DFT results

formula	symmetry	system	method	result
TbPd2Sn	Fm-3m	119Sn Mössbauer spectrum	r²SCAN	isomeric shift of Sn referred to CaSnO3 or SnO2 1.58 mm/s; Sn quadrupole splitting 0.00 mm/s
AuSn	Pnma	119Sn Mössbauer spectrum	r²SCAN	isomeric shift of Sn referred to CaSnO3 or SnO2 2.45 mm/s; Sn quadrupole splitting 0.59 mm/s; tin electric field gradient (V_zz) -6.45 ×10²¹ V/m²; η of the EFG at Sn 0.78
Au2Al2Sn	I4/mmm	Mössbauer hyperfine parameters of 119Sn	r²SCAN	isomeric shift of Sn referred to CaSnO3 or SnO2 2.85 mm/s
Ba3Ga2SnSi	Imm2	119Sn Mössbauer spectrum	r²SCAN	isomeric shift of Sn referred to CaSnO3 or SnO2 1.90 mm/s; Sn quadrupole splitting 0.76 mm/s; tin electric field gradient (V_zz) -8.31 ×10²¹ V/m²; η of the EFG at Sn 0.80
La4SnSbS2	P2/m	119Sn Mössbauer spectrum	r2SCAN+rVV10	isomeric shift of Sn referred to CaSnO3 or SnO2 2.01 mm/s; Sn quadrupole splitting 0.02 mm/s
Rb4Cd2PbSn	Amm2	Mössbauer hyperfine parameters of 119Sn	r²SCAN	isomeric shift of Sn referred to CaSnO3 or SnO2 2.08 mm/s; Sn quadrupole splitting 0.42 mm/s; tin electric field gradient (V_zz) -4.66 ×10²¹ V/m²; η of the EFG at Sn 0.76
Mg2Pd4SnBi	R-3m	Mössbauer hyperfine parameters of 119Sn	r²SCAN	isomeric shift of Sn referred to CaSnO3 or SnO2 1.44 mm/s; Sn quadrupole splitting 0.20 mm/s; tin electric field gradient (V_zz) -2.46 ×10²¹ V/m²; η of the EFG at Sn 0.00
SrSnSe2	Pmc21	Mössbauer hyperfine parameters of 119Sn	r2SCAN+rVV10	isomeric shift of Sn referred to CaSnO3 or SnO2 3.06 mm/s; Sn quadrupole splitting 1.51 mm/s; tin electric field gradient (V_zz) -18.1 ×10²¹ V/m²; η of the EFG at Sn 0.12
SnTeO4	Pnc2	Mössbauer hyperfine parameters of 119Sn	r²SCAN	isomeric shift of Sn referred to CaSnO3 or SnO2 0.20 mm/s; Sn quadrupole splitting 0.52 mm/s; tin electric field gradient (V_zz) -5.84 ×10²¹ V/m²; η of the EFG at Sn 0.72
NaCl-type SnAs	-	Mössbauer hyperfine parameters of 119Sn	r²SCAN	isomeric shift of Sn referred to CaSnO3 or SnO2 2.53 mm/s; Sn quadrupole splitting 0.00 mm/s